Q: What does r2SCAN+rVV10 give for C6H8Cl2N2O2Zn (space group Pc)?
A: The C44 is 3.3 GPa, the C55 is 16.6 GPa, the C66 is 6.7 GPa, the C15 is -6.4 GPa, the C25 is 0.9 GPa and the C35 is -8.9 GPa.

Task: estimate the r2SCAN with HSE06's shift result for amorphous Si69Al31 oxynitride with 46% N (remark: a learned potential made the glass).
Answer: theoretical Tauc bandgap Eg 5.339 eV and refractive index n at λ = 633 nm 1.786